First-principles data

compound; symmetry; theory; remark; result
TlCo2O4; P2/m; HSE06; -; size of the largest magnetic moment inside any cobalt atomic sphere 1.01 Bohr magnetons
Ba2ZrMoO6; I4/mmm; HSE06; -; size of the largest magnetic moment inside any molybdenum atomic sphere 1.04 Bohr magnetons
CaYNiS3; Cmcm; HSE06; -; size of the largest magnetic moment inside any nickel atomic sphere 0.91 Bohr magnetons
TaSeAt; F-43m; HSE06; -; size of the largest magnetic moment inside any tantalum atomic sphere 0.29 Bohr magnetons
NaCu2AuCl8; P2/m; HSE06; -; "size of the largest magnetic moment inside any copper atomic sphere 0.65 Bohr magnetons; size of the largest magnetic moment inside any chlorine atomic sphere 0.15 Bohr magnetons"
Ba5Pd2AlO11; Pnma; HSE06; -; "size of the largest magnetic moment inside any oxygen atomic sphere 0.27 Bohr magnetons; size of the largest magnetic moment inside any palladium atomic sphere 0.24 Bohr magnetons"
Ac3Zn2MnO9; P-3m1; HSE06; -; "size of the largest magnetic moment inside any manganese atomic sphere 2.61 Bohr magnetons; size of the largest magnetic moment inside any oxygen atomic sphere 0.25 Bohr magnetons"
V2O3F; Cmcm; HSE06; -; size of the largest magnetic moment inside any vanadium atomic sphere 1.50 Bohr magnetons
Li2CoGeO4; Pc; HSE06; -; size of the largest magnetic moment inside any cobalt atomic sphere 2.51 Bohr magnetons
Ba6Ni5O15; R32; HSE06; -; size of the largest magnetic moment inside any nickel atomic sphere 1.71 Bohr magnetons
Pb3VCl8; C222; HSE06; -; size of the largest magnetic moment inside any vanadium atomic sphere 2.52 Bohr magnetons
CsNa2MoF6; P21/c; HSE06; -; size of the largest magnetic moment inside any molybdenum atomic sphere 1.73 Bohr magnetons
Cs3RbCa2F9; P-3m1; HSE06; -; size of the largest magnetic moment inside any fluorine atomic sphere 0.16 Bohr magnetons
NdCdCr2O8; I-4m2; HSE06; 4f moments left out; size of the largest magnetic moment inside any chromium atomic sphere 0.78 Bohr magnetons
Ce3W2N6; I4/mmm; HSE06; -; size of the largest magnetic moment inside any cerium atomic sphere 0.92 Bohr magnetons
CdMn2SnO6; R3; HSE06; -; size of the largest magnetic moment inside any manganese atomic sphere 4.12 Bohr magnetons
BaWF6; C2/m; HSE06; -; size of the largest magnetic moment inside any tungsten atomic sphere 0.91 Bohr magnetons
Sr2MgFeO6; Fm-3m; HSE06; -; "size of the largest magnetic moment inside any iron atomic sphere 2.50 Bohr magnetons; size of the largest magnetic moment inside any oxygen atomic sphere 0.20 Bohr magnetons"
Sr3MnTiO7; I4mm; HSE06; -; size of the largest magnetic moment inside any manganese atomic sphere 2.60 Bohr magnetons
AgCu2TiS4; I-42m; HSE06; -; "size of the largest magnetic moment inside any copper atomic sphere 0.17 Bohr magnetons; size of the largest magnetic moment inside any sulfur atomic sphere 0.11 Bohr magnetons"
VP4O12; C2/m; HSE06; -; size of the largest magnetic moment inside any vanadium atomic sphere 0.80 Bohr magnetons
Mg30CoCrO32; P4/mmm; HSE06; -; "size of the largest magnetic moment inside any chromium atomic sphere 2.46 Bohr magnetons; size of the largest magnetic moment inside any cobalt atomic sphere 1.86 Bohr magnetons"
CeCoCl6; P-1; HSE06; -; size of the largest magnetic moment inside any cobalt atomic sphere 2.69 Bohr magnetons
FeP3O9; P-1; HSE06; -; size of the largest magnetic moment inside any iron atomic sphere 4.05 Bohr magnetons
V4O5F7; P21; HSE06; -; "size of the largest magnetic moment inside any vanadium atomic sphere 0.77 Bohr magnetons; size of the largest magnetic moment inside any oxygen atomic sphere 0.13 Bohr magnetons"
Ag3CoF6; P21/c; HSE06; -; "size of the largest magnetic moment inside any cobalt atomic sphere 3.17 Bohr magnetons; size of the largest magnetic moment inside any fluorine atomic sphere 0.13 Bohr magnetons"
Cs2PO4; P21/m; HSE06; -; size of the largest magnetic moment inside any oxygen atomic sphere 0.37 Bohr magnetons
Cu2F3; Imm2; HSE06; -; size of the largest magnetic moment inside any copper atomic sphere 0.44 Bohr magnetons
Mg2MnBr6; P-31m; HSE06; -; size of the largest magnetic moment inside any manganese atomic sphere 4.56 Bohr magnetons
PbCo2V2O8; I41cd; HSE06; -; size of the largest magnetic moment inside any cobalt atomic sphere 2.60 Bohr magnetons
Cs2NaCrBr6; P-3m1; HSE06; -; size of the largest magnetic moment inside any chromium atomic sphere 2.95 Bohr magnetons
KFeRhCl6; P312; HSE06; -; size of the largest magnetic moment inside any iron atomic sphere 3.62 Bohr magnetons